Within a calculation of effective masses (r2SCAN on HSE06's structure, without spin-orbit coupling), HfSnO4 [P2/c] is found to have a mh* along the lightest direction of 2.41 m0, a hole effective mass in the heaviest direction of 3.26 m0, a splitting between the top two valence bands at the VBM of 0.24 eV, a smallest vertical gap to the next band up among states near the conduction band edge of 1.11 eV and a closest approach in energy of the top valence band to the next lower band around the VBM of 0.00 eV.
HgZn3Se4 [Pmm2] was studied in a calculation of effective masses (r2SCAN on HSE06's structure, without spin-orbit coupling), where its mh* along the lightest direction equals 0.26 m0, its hole effective mass in the heaviest direction equals 6.75 m0, its splitting between the top two valence bands at the VBM equals 0.07 eV, its smallest vertical gap to the next band up among states near the conduction band edge equals 2.06 eV, its closest approach in energy of the top valence band to the next lower band around the VBM equals 0.02 eV and its r2SCAN mean effective mass m* of the heavier carrier type equals 0.59 m0.
SnGeI4 [P21] was studied in a calculation of effective masses (r2SCAN on HSE06+D3's structure, without spin-orbit coupling), where its mh* along the lightest direction equals 0.17 m0, its hole effective mass in the heaviest direction equals 1.58 m0, its splitting between the top two valence bands at the VBM equals 0.14 eV, its smallest vertical gap to the next band up among states near the conduction band edge equals 0.00 eV, its closest approach in energy of the top valence band to the next lower band around the VBM equals 0.00 eV and its energy separation between the CBM and the opposite-spin conduction band edge equals 0.00 eV.
Within a calculation of effective masses (r2SCAN on HSE06's structure, without spin-orbit coupling), chalcopyrite BeCN2 is found to have a mh* along the lightest direction of 0.71 m0, a hole effective mass in the heaviest direction of 0.72 m0, a splitting between the top two valence bands at the VBM of 0.28 eV, a r2SCAN minimum direct CB1–CB2 splitting near the CBM of 3.71 eV and a closest approach in energy of the top valence band to the next lower band around the VBM of 0.21 eV.
InAlTeO6 [P312] was studied in a calculation of effective masses (r2SCAN on HSE06's structure, without spin-orbit coupling), where its mh* along the lightest direction equals 2.21 m0, its hole effective mass in the heaviest direction equals 17.33 m0, its splitting between the top two valence bands at the VBM equals 0.54 eV, its r2SCAN minimum direct CB1–CB2 splitting near the CBM equals 4.37 eV and its closest approach in energy of the top valence band to the next lower band around the VBM equals 0.06 eV.
ZnInPS [Pmn21] was studied in a calculation of effective masses (r2SCAN on HSE06's structure, without spin-orbit coupling), where its mh* along the lightest direction equals 0.17 m0, its hole effective mass in the heaviest direction equals 15.47 m0, its splitting between the top two valence bands at the VBM equals 0.95 eV, its smallest vertical gap to the next band up among states near the conduction band edge equals 0.85 eV, its closest approach in energy of the top valence band to the next lower band around the VBM equals 0.25 eV and its r2SCAN mean effective mass m* of the heavier carrier type equals 0.42 m0.
Within a calculation of effective masses (r2SCAN on HSE06's structure, without spin-orbit coupling), Li2BaGeO4 [I-42m] is found to have a mh* along the lightest direction of 1.24 m0, a hole effective mass in the heaviest direction of 2.60 m0, a splitting between the top two valence bands at the VBM of 0.60 eV, a smallest vertical gap to the next band up among states near the conduction band edge of 1.34 eV, a closest approach in energy of the top valence band to the next lower band around the VBM of 0.00 eV and an energy separation between the CBM and the opposite-spin conduction band edge of 0.00 eV.
dimagnesium nickel tetrahydride (Mg2NiH4) [P41212] was studied in r2SCAN, where its mh* along the lightest direction equals 0.46 m0, its hole effective mass in the heaviest direction equals 2.47 m0, its DOS effective mass md* for holes equals 1.78 m0, its splitting between the top two valence bands at the VBM equals 0.78 eV, its closest approach in energy of the top valence band to the next lower band around the VBM equals 0.60 eV and its abs(Ev↑ − Ev↓) equals 0.00 eV.